Formula & Symmetry & Functional & Result \\
\hline
NbAl2 & P2/m & DFT (r2SCAN) & volume of the unit cell (Z = 2) 96.34 Å³; volume per atom 16.06 Å³ \\
Mn3Pt2Sn2 & I-42d & DFT (r2SCAN) & volume of the unit cell (Z = 4) 501.8 Å³ \\
Mo3SSe3Te2 & P3m1 & r2SCAN+rVV10 & volume of the unit cell 195.8 Å³; number of formula units Z 1 \\
Ba2CaMg3 & P4/mmm & DFT (r2SCAN) & volume of the unit cell (Z = 1) 228.8 Å³ \\
Ta2VFe3 & R-3m & vdW-DF2 & volume of the unit cell (hexagonal axes, Z = 3) 253.8 Å³ \\
Cu2Ta3S6 & Cmc21 & DFT (r2SCAN) & volume of the unit cell (Z = 4) 762.1 Å³ \\
Ta2NbRh & P4/mmm & vdW-DF-cx & volume of the unit cell 66.23 Å³; number of atoms in the cell 4 \\
L12 AuNi3 & - & SCAN & volume of the unit cell (4 atoms) 48.30 Å³ \\
WMo2 & P4/mmm & DFT (PBEsol) & volume of the unit cell (6 atoms) 92.69 Å³ \\
LiInO2 & I-42d & DFT (PBE) & volume of the unit cell (Z = 4) 213.8 Å³ \\
YbAsS & Pnma & DFT (r2SCAN) & volume of the unit cell (12 atoms) 259.1 Å³; volume per atom 21.59 Å³ \\
In2Ga3P5 & R3m & DFT (PBE) & volume of the unit cell (hexagonal axes) 692.0 Å³; number of atoms in the cell 30 \\
Ta3In & Pm-3n & DFT (LDA) & volume of the unit cell 141.8 Å³; number of atoms in the cell 8 \\
Tl2O & R-3m & r2SCAN+rVV10 & volume of the unit cell (hexagonal axes, Z = 6) 407.0 Å³ \\
CuSnBi & F-43m & DFT (r2SCAN) & volume of the unit cell (12 atoms) 291.8 Å³; volume per atom 24.32 Å³ \\
Be7NbO9F & P2 & DFT (r2SCAN) & volume of the unit cell 608.4 Å³; number of atoms in the cell 72 \\